Calculations on BaCa2YAu4 [R-3m] with r2SCAN yield a unit-cell volume (hexagonal axes) of 626.6 Å³ and a number of formula units Z of 3. With r2SCAN, we obtain for WAg2Ni2 [C2/m] a unit-cell volume (10 atoms) of 141.8 Å³. With r2SCAN, we obtain for Al5P3Se3 [Pmm2] a unit-cell volume of 247.9 Å³ and a number of formula units Z of 1. Calculations on Cu9Si2O8(NO3) [P1] with r2SCAN yield a unit-cell volume of 251.6 Å³ and a number of atoms in the cell of 23. Calculations on Al₂Bi₄Ga₃Sb [P1] with HSE06 yield a unit-cell volume (Z = 1) of 314.4 Å³. Calculations on AsNi₅Zn₂ [I4/mmm] with PET-OMat-S (machine-learned potential) yield a unit-cell volume (16 atoms) of 188.1 Å³ and a volume per atom of 11.76 Å³. With r2SCAN+rVV10, we obtain for tetradymite (Bi₂STe₂) [R3̄m] a unit-cell volume (hexagonal axes, Z = 3) of 480.6 Å³ and a volume per atom of 32.04 Å³. Calculations on CsHSe [P21/m] with r2SCAN+D3(BJ)-ATM yield a unit-cell volume (Z = 2) of 199.4 Å³ and a volume per atom of 33.23 Å³.